Task: estimate the r²SCAN result for KTlF$_{4}$ (P3$_{1}$, #144).
Answer: elastic constant C$_{15}$ 0.9 GPa

Task: estimate the PET-OMat-S (machine-learned potential) result for CdHg$_{2}$S$_{3}$ (Cc, #9).
Answer: volume per atom 26.7 Å³/atom

Q: What does r²SCAN give for Th$_{2}$Pd(332) surface (I4/mcm, #140)?
A: The specific surface energy is 1.27 J/m^2.

Q: What does r²SCAN give for BaGe$_{2}$F$_{6}$ (C2/c, #15)?
A: The conduction-band Fröhlich electron–phonon coupling constant is 7.54, the Fröhlich α (holes) is 8.56 and the mean polar LO phonon energy is 34 meV.